Computed values

| Crystal | Symmetry | Method | Result |
|---|---|---|---|
| cubic beryllium tetraboride | Im-3m, cubic | DFT-r2SCAN | shear modulus μ 161 GPa; Young's modulus of elasticity 381 GPa |
| monoclinic C8H6N6NiZn | C2/c, monoclinic | r2SCAN+rVV10 | shear modulus μ 6.9 GPa; Young's modulus of elasticity 18.7 GPa; Poisson ratio 0.35; D_calc 1.81 g/cm^3; bulk modulus (K) 14.7 GPa; elastic anisotropy index Aᵁ 5.4 |